Crystal, Symmetry, Theory, K0 [GPa]
AlV4C2, "Cmcm, orthorhombic", DFT (r2SCAN), 213
TaNbMoRh, P4mm, DFT-PBEsol, 242